First-principles data

compound & symmetry & theory & result \\
\hline
Ca$_2$Au$_3$Zn$_4$Sn & P$\bar{4}$m2, No. 115 & DFT-r2SCAN & ρλ product along the least favorable axis 38.3 ×10⁻¹⁶ Ω m² \\
TbB$_2$C$_2$ & P4/mbm, No. 127 & DFT-r2SCAN & ρλ product along the least favorable axis 15.5 ×10⁻¹⁶ Ω m² \\
FeGa$_4$Al & I4/mcm, No. 140 & DFT-r2SCAN & ρλ product along the least favorable axis 22.3 ×10⁻¹⁶ Ω m²; transport spin polarization P$_t$ 9 % \\
HfTi2NbN4 & P2/m & DFT-r2SCAN & ρλ product along the least favorable axis 8.82 ×10⁻¹⁶ Ω m² \\
Cu$_2$GaSe$_2$S & Cc, No. 9 & DFT-r2SCAN & ρλ product along the least favorable axis 32.9 ×10⁻¹⁶ Ω m² \\
Na$_4$Mn$_3$PaSe$_8$ & R$\bar{3}$m, No. 166 & DFT-r2SCAN & ρλ product along the least favorable axis 464 ×10⁻¹⁶ Ω m²; transport spin polarization P$_t$ 100 % \\
Ti$_2$BiS & R$\bar{3}$m, No. 166 & DFT-r2SCAN & ρλ product along the least favorable axis 21.8 ×10⁻¹⁶ Ω m² \\
La$_8$CoPdPt$_2$ & P2/m, No. 10 & DFT-r2SCAN & ρλ product along the least favorable axis 46.7 ×10⁻¹⁶ Ω m²; transport spin polarization P$_t$ -13 % \\
Zr$_3$Pd$_3$In$_2$Al & Amm2, No. 38 & DFT-r2SCAN & ρλ product along the least favorable axis 210 ×10⁻¹⁶ Ω m² \\
La$_2$AgSi & Amm2, No. 38 & DFT-r2SCAN & ρλ product along the least favorable axis 47.3 ×10⁻¹⁶ Ω m²; transport spin polarization P$_t$ 13 % \\
TiPdZn & Ama2, No. 40 & DFT-r2SCAN & ρλ product along the least favorable axis 48.2 ×10⁻¹⁶ Ω m² \\
La$_6$RhPd$_5$ & Immm, No. 71 & DFT-r2SCAN & ρλ product along the least favorable axis 13.9 ×10⁻¹⁶ Ω m² \\